Computed values

Task: estimate the PET-OMAD-S (machine-learned potential) result for CdO in I4/m, No. 87.
Answer: unit cell volume 306.9 Å³ and number of atoms in the cell 16

Task: estimate the r2SCAN+rVV10 result for Bi3AsTe6 in R3m, No. 160.
Answer: unit cell volume (hexagonal axes) 1001 Å³ and number of formula units Z 3

Task: estimate the DFT (r2SCAN) result for SrPtCu4 in P-6m2, No. 187.
Answer: unit cell volume (6 atoms) 97.78 Å³ and volume per atom 16.30 Å³

Q: What does rVV10 give for cattierite (CoS2)?
A: The unit cell volume (Z = 4) is 174.0 Å³.

Task: estimate the B3PW91 result for Ba3La3AsP2Se3 in Cm, No. 8.
Answer: unit cell volume 775.4 Å³ and number of formula units Z 2

Q: What does DFT (PBEsol) give for Cr4Zn2CO in P-3m1, No. 164 (remark: not the ground state; doubtful)?
A: The unit cell volume (8 atoms) is 83.89 Å³.

Q: What does DFT (r2SCAN) give for BaCN2 in Pnma?
A: The unit cell volume is 315.0 Å³ and the number of atoms in the cell is 16.

Q: What does AM05 give for Mg2ZnCdPt2O8 in Imm2, No. 44?
A: The unit cell volume is 325.9 Å³ and the number of atoms in the cell is 28.

Q: What does MACE-MPA-0+D3(BJ) (machine-learned potential) give for C3H7NO2S in P212121, No. 19?
A: The unit cell volume is 536.8 Å³, the number of atoms in the cell is 56 and the volume per atom is 9.586 Å³.

Task: estimate the r2SCAN+rVV10 result for AgBaLaTe3 in Cmcm.
Answer: unit cell volume (Z = 4) 819.6 Å³ and volume per atom 34.15 Å³

Task: estimate the HSEsol result for GeRu2O6 in P-31m, No. 162 (remark: doubtful).
Answer: unit cell volume 86.41 Å³, number of formula units Z 1 and volume per atom 9.601 Å³

Task: estimate the WC result for scheelite-type CaWO4.
Answer: unit cell volume (24 atoms) 307.3 Å³

Q: What does PET-OMat-S (machine-learned potential) give for Mg3SbAs in Cmme, No. 67?
A: The unit cell volume (20 atoms) is 532.3 Å³.

Q: What does DFT (r2SCAN) give for NiZnAl4 in I4/mcm, No. 140?
A: The unit cell volume (24 atoms) is 360.2 Å³.

Task: estimate the DFT-LDA result for FeCo2NiB4 in Pm.
Answer: unit cell volume 59.25 Å³ and number of atoms in the cell 8

Q: What does DFT (PBE) give for BaRbFe4As4 in Cmmm, No. 65?
A: The unit cell volume is 402.4 Å³, the number of formula units Z is 2 and the volume per atom is 20.12 Å³.

Task: estimate the DFT (r2SCAN) result for Ba3LaCuAs4 in P21/c, No. 14.
Answer: unit cell volume 2272 Å³ and number of atoms in the cell 72

Q: What does optB88-vdW give for WMo3N4 in P-3m1, No. 164?
A: The unit cell volume is 81.94 Å³ and the number of formula units Z is 1.

Task: estimate the r2SCAN+rVV10 result for Ca2BN in C2/m, No. 12.
Answer: unit cell volume 313.4 Å³ and number of formula units Z 4

Q: What does hybrid DFT (HSE06) give for Cu3Au-type Ni3In?
A: The unit cell volume (Z = 1) is 51.69 Å³.

Task: estimate the Stillinger-Weber (force field) result for CdZn2Se3 in P3m1, No. 156.
Answer: unit cell volume 291.6 Å³ and number of atoms in the cell 12

Q: What does DFT (r2SCAN) give for La5DyAl2 in Amm2, No. 38?
A: The unit cell volume is 483.7 Å³ and the number of formula units Z is 2.

Q: What does DFT (r2SCAN) give for CeAl4 in Imma, No. 74?
A: The unit cell volume is 399.6 Å³, the number of atoms in the cell is 20 and the volume per atom is 19.98 Å³.

Q: What does DFT (PBE) give for SbF3 in Ama2?
A: The unit cell volume is 293.3 Å³, the number of atoms in the cell is 16 and the volume per atom is 18.33 Å³.